Simulation summary

| Crystal | Symmetry | Method | Remark | Magnetic moment per formula unit [μB] |
|---|---|---|---|---|
| AlLu2 | I4/mcm | r²SCAN+rVV10 | - | 0.80 |
| NbVO4 | I41md | r²SCAN+U | - | 2.00 |
| NbMoY2Si2 | P-4m2 | DFT-HSE06 | another spin order may be lower | 1.46 |
| Rb2OsF8 | Imm2 | DFT-r2SCAN | - | 0.00 |
| Ga2Ir2CoMn2V | P-4m2 | DFT-r2SCAN | - | 5.00 |
| Ag3FeF7 | Cmmm | WC | other calculations of this phase find no net moment | 4.01 |
| Zn2BaSb2 | Pnma | r²SCAN+rVV10 | - | 0.00 |
| Si2O7B2 | Cm | DFT-HSE06 | - | 0.00 |